* TaRuSb(110) covered by rhombohedral CuAlO₂(011̄2): r2SCAN+rVV10 work of separation 1.75 J/m², shortest distance across 2.12 Å, interface dipole -0.86 eV
* Nb6InSi (Pm-3): DFT (r2SCAN) elastic constant (C11) 286 GPa, elastic constant (C12) 116 GPa, elastic constant (C44) 44.5 GPa
* Y₃Sc₃AsS₅ (Cm): DFT (r2SCAN) volume 20.0 Å³ per atom
* SrZn₂Cl₄F₂ (C2/m): DFT (r2SCAN) highest zone-centre vibration of the computed cell 392.8 cm⁻¹
* SrPt₂ZnGa (I4̄m2): DFT (r2SCAN) quadrupole coupling size (Zn) 4.38 MHz, highest NQR line (Zn) 1.31 MHz, field gradient Vzz (Ga) -0.96 ×10²¹ V/m², field gradient's asymmetry (Ga) 0.00, quadrupole coupling size (Ga) 3.96 MHz, highest NQR line (Ga) 1.98 MHz
* BeGeSb₂ (I4̄2d), (110) slab, terminated by Sb over BeGe, from the bulk band edges: r2SCAN+rVV10 surface electron affinity 4.55 eV
* MgPa₄O₁₀ (I4/m): DFT (r2SCAN) plasma frequency 1.17 eV, rms Fermi velocity 1.30 ×10⁵ m/s, resistivity times mean free path 50.0 ×10⁻¹⁶ Ω m², lowest plasma frequency 0.99 eV, highest plasma frequency 1.25 eV, resistivity times mean free path along best axis 43.5 ×10⁻¹⁶ Ω m²
* SrMg₃SiN₄ (I4₁/a), lithium-for-magnesium substitution, site 16f at 0.02 0.41 0.56, in the growth that favours it most: r2SCAN with HSE06 band edges (remark: further charges may be stable) formation energy with Fermi level in mid gap 0.32 eV
* Ba₃(BO₃)P (P6₃/mmc), positive charge carriers (holes): r2SCAN+SOC Seebeck coefficient at 600 K (doping 1e+18 per cm³) 692 μV/K, Seebeck coefficient at 600 K (doping 1e+19 per cm³) 494 μV/K, Seebeck coefficient at 600 K (doping 1e+20 per cm³) 295 μV/K, Seebeck coefficient at 600 K (doping 1e+21 per cm³) 89 μV/K
* FeNi₃Pt₁₂ (P4/mmm): DFT (r2SCAN) mean Bader charge (Fe) 1.06 e, mean Bader charge (Ni) 0.54 e, mean Bader charge (Pt) -0.22 e
* YZnGa (Imm2): DFT-PBEsol density 6.419 g/cm³, mean distance to the nearest neighbour 2.690 Å, lattice constant a 4.356 Å, lattice constant b 7.085 Å, lattice constant c 7.511 Å, shortest distance from Ga to another atom 2.527 Å
* Mn2NiMoO6 (R3): DFT (r2SCAN) (remark: doubtful) density of states within about 0.2 eV of the Fermi level 0.411 states/eV per atom, largest spin moment on one atom 4.248 μB
* CaNb₂O₃(PO₄)₂ (C2/c): DFT (r2SCAN) strongest infrared line 783 cm-1, strongest infrared line's intensity 3940 km/mol, total infrared intensity 27477 km/mol, highest polar longitudinal frequency 1196 cm-1
* MoCo₂ (Cmcm), at 20 GPa: DFT-PBEsol density of states within about 0.2 eV of the Fermi level 1.022 states/eV per atom
* AuCu3-type PuPd3 (Pm-3m): DFT (r2SCAN) states at the Fermi level per eV per atom of its element (Pu 6d) 0.30, states at the Fermi level per eV per atom of its element (Pu 5f) 2.04, states at the Fermi level per eV per atom of its element (Pd 4d) 0.16
* Li2GeBr4 (Fdd2): r2SCAN+rVV10 shifted to the HSE06 gap refractive index at long wavelengths 2.13, electronic permittivity 4.53, refractive index at 589 nm 2.24, birefringence at long wavelengths 0.084, birefringence at 589 nm 0.113, Abbe number 13
* Sc₂HfRh₃ (P4/mmm): DFT (r2SCAN) theoretical band gap with spin-orbit coupling 0.00 eV
* MnTiTeO₆ (P3̄1c): r2SCAN+U quadrupole coupling size (O) 5.86 MHz, highest NQR line (O) 1.66 MHz
* K₂(OH)Br (P2₁/m), selenium-for-bromine substitution: r2SCAN with HSE06 band edges emission width at 300 K (electron capture at charge 0) 0.53 eV
* Ca₃MgGa (Cmcm): DFT (r2SCAN) mean Bader basin volume (Ca) 19.0 Å³, mean Bader basin volume (Mg) 42.8 Å³, mean Bader basin volume (Ga) 50.6 Å³
* Y₈SnSb₅ (I4̄): r2SCAN+rVV10 volume 27.8 Å³ per atom
* Fe₂Pd₆Ga (Fmmm): r2SCAN+SOC magnetic anisotropy constant 0.11 MJ/m³, magnetic anisotropy energy 0.043 meV per magnetic atom, magnetic anisotropy field 0.38 T, magnetic hardness parameter 0.52, bound on the energy product 99 kJ/m³, spin magnetisation 0.71 T
* Ti2Fe2Pt2GaAl (P-4m2): DFT (r2SCAN) field gradient Vzz (Al) 0.14 ×10²¹ V/m², field gradient's asymmetry (Al) 0.61, quadrupole coupling size (Al) 0.503 MHz, highest NQR line (Al) 0.142 MHz
* MgO(100) covered by GeSe(100): r2SCAN+rVV10 work of separation 0.461 J/m², shortest distance across 3.00 Å, interface dipole 0.0170 eV
* KHgPdF₆ (C2): DFT (r2SCAN) Curie Weiss temperature 0.60 K
* TlSbF₄ (P2₁/c): hybrid DFT (HSE06) theoretical least direct gap 5.25 eV, theoretical band gap with spin-orbit coupling 4.98 eV, theoretical least direct gap with spin-orbit coupling 5.05 eV
* hexagonal RbZnF₃: DFT (r2SCAN) electron Frohlich coupling 3.66, electron polaron binding 164 meV, electron polaron mass 1.1 m_e, mean longitudinal polar phonon 43 meV
* NaLi₆IrO₆ (C2/m): DFT (r2SCAN) distance to the next valence band of its spin 0.27 eV
* Ca₅MnO₆ (C2/m), (101) slab, terminated by Ca₅MnO₆ over Ca₅MnO₆: r2SCAN+U filled surface states above valence top 0.31 eV, empty surface states below conduction bottom 0.74 eV, tensile surface stress averaged over directions 2.2 N/m
* Ni4LiCu (P2/m): r2SCAN+rVV10 magnetic moment 0.40 μB per atom
* Ba₂CaZn₃F₁₂ (R3̄m): r2SCAN shifted to the HSE06 gap refractive index at long wavelengths 1.51, electronic permittivity 2.27, refractive index at 589 nm 1.52, birefringence at long wavelengths 0.009, birefringence at 589 nm 0.009, Abbe number 90
* La₃Ni₃Si (C2/m): DFT (r2SCAN) permittivity at 633 nm (ε1) -3.3, permittivity at 633 nm (ε2) 19